Simulation summary

1. RaBiO3 (C2/m): HSE06 calculated band gap 0.46 eV
2. SrCuCl4 (I4/mcm): r2SCANh calculated band gap 1.87 eV
3. C7H15N3O5 (P21): HSE06 calculated band gap 6.64 eV
4. NbV2Sb (Cmcm): PBEsol calculated band gap 0.00 eV
5. SnZr3CGe3 (P3m1): MS-B86bl calculated band gap 0.00 eV
6. GeBiTe3 (R-3), on the lattice of SiBiTe3: HSE06+D3 calculated band gap 1.00 eV
7. Mg2La3YO8 (Amm2): WC calculated band gap 2.59 eV
8. IrAl5 (Pmmm), +0.8% biaxial strain in the (010) plane: r²SCAN calculated band gap 0.00 eV
9. Ba4RhAuCl2 (P2/m): r2SCAN+rVV10 calculated band gap 0.00 eV
10. Cu3AsO4 (P-43m): HSE06 calculated band gap 0.37 eV
11. BaSrTiS4 (I4mm): PBEsol calculated band gap 0.00 eV
12. Sc6FeIn2 (P-62m): r²SCAN calculated band gap 0.00 eV
13. NaRbBi2O4 (C2): HSE06 calculated band gap 3.10 eV
14. In2Ga2AsSbP2 (Pm), at 1 GPa: r2SCAN+SOC calculated band gap 0.34 eV
15. RbLi2AsBr6 (R-3): HSE06 calculated band gap 3.93 eV
16. B2S3 (Imm2): DD-RSH-CAM calculated band gap 1.99 eV; vs measured: B2S3 (phase not stated): band gap = 3.7 eV